Task: estimate the TASK result for YInCu2Te4 (space group P2/m).
Answer: threshold energy for strong absorption (10 per micrometer) 1.812 eV, R at 589 nm 33.76 %, real refractive index (589 nm) 3.563, extinction coefficient k at 589 nm 0.834, real refractive index (193 nm) 1.873 and extinction coefficient k at 193 nm 2.057

Task: estimate the DFT (r2SCAN) result for MoW3O12 (space group I4mm) (-1.2% uniaxial strain along [100]).
Answer: threshold energy for strong absorption (10 per micrometer) 2.158 eV, R at 589 nm 23.89 %, real refractive index (589 nm) 2.832, real refractive index (193 nm) 1.469 and extinction coefficient k at 193 nm 0.959

Q: What does rev-vdW-DF2 give for CN6O (space group Pnma) (at 4 GPa)?
A: The threshold energy for strong absorption (10 per micrometer) is 3.411 eV, the R at 589 nm is 15.21 %, the real refractive index (589 nm) is 2.279, the extinction coefficient k at 589 nm is 0.000, the real refractive index (193 nm) is 1.451 and the extinction coefficient k at 193 nm is 1.687.

Task: estimate the DFT (r2SCAN) result for silver pyrosilicate (space group P2/c) (+3% uniaxial strain along [010], other dimensions held).
Answer: threshold energy for strong absorption (10 per micrometer) 2.265 eV, R at 589 nm 18.59 %, real refractive index (589 nm) 2.446, extinction coefficient k at 589 nm 0.378, real refractive index (193 nm) 1.866 and extinction coefficient k at 193 nm 0.946

Task: estimate the hybrid DFT (HSE06) result for Pb2BaTe3 (space group P-3m1) (+1% biaxial strain in the (0001) plane).
Answer: threshold energy for strong absorption (10 per micrometer) 2.369 eV, R at 589 nm 37.87 %, real refractive index (589 nm) 4.197, extinction coefficient k at 589 nm 0.097, real refractive index (193 nm) 0.898 and extinction coefficient k at 193 nm 1.365

Q: What does LAK give for perovskite magnesium metagermanate?
A: The threshold energy for strong absorption (10 per micrometer) is 5.146 eV, the R at 589 nm is 9.240 %, the real refractive index (589 nm) is 1.873, the extinction coefficient k at 589 nm is 0.000, the real refractive index (193 nm) is 2.114 and the extinction coefficient k at 193 nm is 0.307.
Experiment gives MgGeO3 (phase not stated) a refractive index of 1.741 (at 589 nm, least principal value).

Task: estimate the DFT (r2SCAN) result for Li9NTe3 (space group Pm-3m).
Answer: threshold energy for strong absorption (10 per micrometer) 4.037 eV, R at 589 nm 17.91 %, real refractive index (589 nm) 2.467, extinction coefficient k at 589 nm 0.000, real refractive index (193 nm) 2.015 and extinction coefficient k at 193 nm 2.301

Task: estimate the mBJ result for Zr3Sr4O10 (space group I4/mmm).
Answer: threshold energy for strong absorption (10 per micrometer) 5.186 eV, R at 589 nm 10.40 %, real refractive index (589 nm) 1.952, extinction coefficient k at 589 nm 0.000, real refractive index (193 nm) 2.507 and extinction coefficient k at 193 nm 0.800

Q: What does mBJ give for Hg2Mg2S3Se (space group R3m)?
A: The threshold energy for strong absorption (10 per micrometer) is 2.935 eV, the R at 589 nm is 16.54 %, the real refractive index (589 nm) is 2.342, the extinction coefficient k at 589 nm is 0.236, the real refractive index (193 nm) is 2.543 and the extinction coefficient k at 193 nm is 0.735.

Task: estimate the r2SCAN+D3(BJ) result for Sr4GeSeI2 (space group P2/m).
Answer: threshold energy for strong absorption (10 per micrometer) 1.539 eV, R at 589 nm 24.14 %, real refractive index (589 nm) 2.677, extinction coefficient k at 589 nm 0.772, real refractive index (193 nm) 2.116 and extinction coefficient k at 193 nm 1.195

Q: What does hybrid DFT (HSE06) give for GaAlNa4F10 (space group C2/m) (+3.6% shear strain between [100] and [010])?
A: The threshold energy for strong absorption (10 per micrometer) is 9.262 eV, the R at 589 nm is 1.810 %, the real refractive index (589 nm) is 1.311, the extinction coefficient k at 589 nm is 0.000, the real refractive index (193 nm) is 1.363 and the extinction coefficient k at 193 nm is 0.000.

Q: What does evGW@r2SCAN give for orthorhombic perovskite cadmium titanate (space group Pnma)?
A: The threshold energy for strong absorption (10 per micrometer) is 4.360 eV, the R at 589 nm is 16.66 %, the real refractive index (589 nm) is 2.379, the extinction coefficient k at 589 nm is 0.000, the real refractive index (193 nm) is 1.732 and the extinction coefficient k at 193 nm is 1.507.

Q: What does evGW0@r2SCAN give for zirconium molybdate (space group C2/m)?
A: The threshold energy for strong absorption (10 per micrometer) is 5.265 eV, the R at 589 nm is 11.73 %, the real refractive index (589 nm) is 2.042, the extinction coefficient k at 589 nm is 0.000, the real refractive index (193 nm) is 2.656 and the extinction coefficient k at 193 nm is 1.445.

Task: estimate the mBJ result for Cd3ZnS4 (space group Pm).
Answer: threshold energy for strong absorption (10 per micrometer) 4.234 eV, R at 589 nm 14.01 %, real refractive index (589 nm) 2.196, extinction coefficient k at 589 nm 0.000, real refractive index (193 nm) 2.322 and extinction coefficient k at 193 nm 1.243

Q: What does hybrid DFT (HSE06) give for BaCdO2 (space group P4/nmm) (on the lattice of BaZnO2)?
A: The threshold energy for strong absorption (10 per micrometer) is 4.693 eV, the R at 589 nm is 12.08 %, the real refractive index (589 nm) is 2.066, the extinction coefficient k at 589 nm is 0.000, the real refractive index (193 nm) is 2.422 and the extinction coefficient k at 193 nm is 0.464.

Q: What does hybrid DFT (HSE06) give for CdNa2CsF5 (space group Immm)?
A: The threshold energy for strong absorption (10 per micrometer) is 7.725 eV, the R at 589 nm is 3.146 %, the real refractive index (589 nm) is 1.431, the extinction coefficient k at 589 nm is 0.000, the real refractive index (193 nm) is 1.559 and the extinction coefficient k at 193 nm is 0.000.